With PBE, we obtain for Ta2Os5AlB2 (P4/mbm) a conventional cell volume (Z = 2) of 263.4 Å³ and a volume per atom of 13.17 Å³.

Calculations on ordered Sc0.6In0.4N (P-3m1) with r2SCAN yield a conventional cell volume of 711.6 Å³, a number of atoms in the cell of 60 and a volume per atom of 11.86 Å³.

With PET-OMat-S (machine-learned potential), we obtain for AgScF4 (P4/mmm) a conventional cell volume of 106.9 Å³ and a number of formula units Z of 1.

Calculations on NpSiTe (P21/m) with r2SCAN yield a conventional cell volume of 154.4 Å³ and a number of atoms in the cell of 6.

Calculations on Cs2CeBr5 (Pnma) with r2SCAN+U yield a conventional cell volume (Z = 4) of 1247 Å³.

With r2SCAN, we obtain for TlCuHfS3 (Cmcm) a conventional cell volume of 513.8 Å³ and a number of formula units Z of 4.

Calculations on rocksalt YS with r2SCAN yield a conventional cell volume of 168.5 Å³ and a number of atoms in the cell of 8.

Calculations on Li13Sn5 (P-3m1) with r2SCAN yield a conventional cell volume of 324.0 Å³ and a number of atoms in the cell of 18.

Calculations on RuIr7 (Fm-3m) with r2SCAN yield a conventional cell volume (32 atoms) of 450.9 Å³ and a volume per atom of 14.09 Å³.

Calculations on MoPt2-type VNi2 with LDA yield a conventional cell volume of 63.87 Å³ and a number of formula units Z of 2.

With vdW-DF-cx, we obtain for spinel Sn3N4 (Fd-3m) a conventional cell volume of 742.6 Å³ and a number of atoms in the cell of 56.

With SevenNet-0 (machine-learned potential), we obtain for ZrTi2B2 (I4/mmm) a conventional cell volume (10 atoms) of 130.2 Å³.

With r2SCAN+rVV10, we obtain for C7H11NO3S (Cc) a conventional cell volume (92 atoms) of 754.4 Å³ and a volume per atom of 8.200 Å³.

With r2SCAN+rVV10, we obtain for Rb2Lu2HfO6 (Cm) a conventional cell volume of 371.1 Å³ and a number of formula units Z of 2.

With PBEsol, we obtain for Ca2Nb2O7 (C2/m) a conventional cell volume (Z = 2) of 348.6 Å³.

With r2SCAN, we obtain for PbCd3S4 (Pm) a conventional cell volume of 217.8 Å³ and a number of formula units Z of 1.